Compound	Symmetry	Case	Method	Remark	Result
monoclinic AgYS₂(100) surface	P2/m	film thickness 6.5 Å	HSE06+BSE	-	E_b^exc of the direct-exciton ground state 0.752 eV; energy of the lowest optically active exciton 2.225 eV
Zr2CuAu3Al2	P3m1	-	r²SCAN	-	rigidity modulus 57.8 GPa; elastic modulus 153 GPa; lateral contraction ratio ν 0.33; density ρ 10.4 g/cm³; incompressibility K 146 GPa; universal anisotropic index 0.02
orthorhombic Ta₃LaO₉	Pnma	Vac_La defect	HSE	further charges may be stable	transition level ε(-1/-3) measured from the VBM 1.23 eV; transition level ε(-1/-3) measured down from the CBM 3.07 eV
trigonal Ta₂YRb₃O₈	P-3m1	-	r²SCAN	-	ΔE_f -2.90 eV atom⁻¹
tetragonal WNbLiO₆	P-42₁m	-	r²SCAN	-	number of 4d electrons per niobium atom in filled states 2.5; band center ε_4d − E_VBM of occupied Nb states -4.07 eV; number of 5d electrons per tungsten atom in filled states 3.1; band center ε_5d − E_VBM of occupied W states -4.30 eV; number of 2p electrons per oxygen atom in filled states 4.8; band center ε_2p − E_VBM of occupied O states -2.69 eV
arsenopyrite-type RuAsS	-	valence-band holes	r2SCAN + SOC	The undoped crystal's own electrons and holes change the coefficient by 10 μV/K or more up to 10¹⁹ per cm³ at 900 K, and the second set's often at heavier doping and lower temperature too. Those values hang on the gap, and on giving electrons and holes the same relaxation time. r2SCAN usually makes a gap too narrow. HSE06 gives these bands a gap of 1.51 eV	Seebeck coefficient α for a doping density of 1e+18/cm³ at 900 K 314 μV/K; Seebeck coefficient α for a doping density of 1e+19/cm³ at 900 K 592 μV/K; Seebeck coefficient α for a doping density of 1e+20/cm³ at 900 K 415 μV/K; Seebeck coefficient α for a doping density of 1e+21/cm³ at 900 K 219 μV/K
triclinic Cd₃TeO₅	P-1	-	r2SCAN+rVV10	-	volume 14.2 A^3/atom
Pm-3m ScPt(110) on Pnma ScAlO3(110)	-	-	r2SCAN+rVV10	-	closest atomic contact across the interface 1.97 Å; interfacial dipole 0.0288 eV